DFT results

ZnAu2SrSi [I-4m2, no. 119] by r²SCAN => hyperbolic spectral bandwidth Δ(ħω) 0.00 eV, average interband contribution to Im(ε) in the 800–2500 nm range 27